compound	symmetry	theory	colour CIELAB (L*)	colour CIELAB (a*)	colour CIELAB (b*)	colour CIELAB (C*)
ScMgZrZn	F-43m, No. 216	r2SCAN	76	3	-4	6
BaLa2Mg9	R-3m	r2SCAN	84	2	2	3
Sc2MgHf2	P-3m1	r2SCAN	79	1	-5	5
Ti2MnCo	Fm-3m	r2SCAN	80	1	-4	4
ZrCu2Zn3	P6/mmm	r2SCAN	77	5	8	9
CaIn3Sn2	Cmmm, No. 65	r2SCAN	93	0.00	1	1
RbCu4P2	R-3m, No. 166	r2SCAN	68	-2	-3	4
Pd6ZnAl	P4/mmm, No. 123	r2SCAN	85	-4	3	5